| Crystal | Symmetry | Theory | Cell volume [Å³] | Number of formula units Z |
|---|---|---|---|---|
| K₃Au₅In | Imma | PBE | 973.4 | 4 |